Simulation summary

1. Ga₂Au₂GeO₆ (C2/m, #12), at 9 gigapascals: r2SCAN lowest ω_opt(Γ) (< 0 if imaginary) 90.21 cm^-1
2. Mn2Pt4Zn3 (C2/m): r2SCAN V_zz at the Mn nucleus 3.01 ×10²¹ V/m², asymmetry parameter of the electric field gradient at Mn 0.49, absolute value of the nuclear quadrupole coupling constant of manganese 24.0 MHz, highest nuclear quadrupole resonance frequency of manganese 6.91 MHz
3. Nb₃B₂ (P4/mbm, #127): r2SCAN ε″ (interband, 0.5 eV) 39, ε″ (interband, 0.75 eV) 35, ε″ (interband, 1 eV) 37, ε″ (interband, 1.25 eV) 37, ε″ (interband, 1.5 eV) 30, ε″ (interband, 2 eV) 24
4. TlCuPaTe4 (P21/m): r²SCAN+rVV10 Fermi-level DOS including spin-orbit effects 0.29 per eV per atom
5. Ga₄Zn₃RhLa₂ (P-4m2, #115): r2SCAN shortest Rh–Ga bond length 2.51 Å, shortest Zn–Ga bond length 2.51 Å, shortest La–Zn bond length 3.29 Å
6. La2AuTe4 (P21/m): r²SCAN+rVV10 mean Bader charge on lanthanum atoms 1.72 e, mean Bader charge on gold atoms -0.41 e, mean Bader charge on tellurium atoms -0.76 e
7. Y₄SiAs₂S (P2/m, #10): r2SCAN unscreened free-carrier plasma energy ħω_p 2.04 eV, minimum Drude plasma frequency over polarization directions 1.82 eV, energy of the lowest plasmon mode 16.26 eV, solar absorptivity of the opaque material 62 %, luminous transmittance of a 10 nm thick film 42 %, hyperbolic bandwidth 0.00 eV
8. CuRh₃Fe₂ (P-3m1, #164): r2SCAN Fe 3d PDOS per atom integrated over occupied states 6.4, E_F-referenced center of mass of the occupied Fe 3d partial DOS -3.54 eV, Rh 4d PDOS per atom integrated over occupied states 8.4, E_F-referenced center of mass of the occupied Rh 4d partial DOS -2.58 eV, Cu 3d PDOS per atom integrated over occupied states 9.7, E_F-referenced center of mass of the occupied Cu 3d partial DOS -2.37 eV
9. TiC on AlGaAs2(110): r²SCAN with HSE06 band edges (remark: this method failed a lab check: a barrier's change between two contacts on one III–V crystal; this method failed a lab check: a barrier's change between two nitrides or other such compounds on Si or Ge) electron barrier height 0.70 eV, hole barrier height 1.04 eV
10. TaAs₂ (P6₂22, #180): PET-OMat-S (machine-learned potential) atomic volume 17.0 Å³/atom
11. V3IrN (Pm-3m): PET-OMat-S (machine-learned potential) atomic volume 12.0 Å³/atom
12. Al₂ScF₉ (P-3m1, #164), CB electrons: HSE06 with spin–orbit coupling (remark: The electrons are so heavy that they may hop rather than move in bands, which the calculation assumes) maximum PF/τ at 300 K 8.9 ×10¹⁰ W/(m K² s), maximum PF/τ at 600 K 7.1 ×10¹⁰ W/(m K² s), maximum PF/τ at 900 K 5.4 ×10¹⁰ W/(m K² s)